DFT results

compound & space group & functional & result \\
\hline
ZnCd₄Se₂Te₃ & Imm2 & LDA & unit cell volume (20 atoms) 590.1 Å³ \\
CoMnO₄ & Imma & MACE-MPA-0 (machine-learned potential) & volume of the conventional unit cell 266.7 Å³; number of formula units Z 4 \\